Crystal  Symmetry  Functional  Formation energy relative to the convex hull [meV/atom]  E_coh [eV per atom]  DOS(E_F) [per eV per atom]  Band-structure Sommerfeld coefficient γ_band [mJ/(mol K²)]  D_calc [g cm⁻³]
La3Zn2Ge4 (lanthanum zinc germanide)  C2/m, No. 12  r2SCAN  0.0  4.17  0.37  7.83  6.71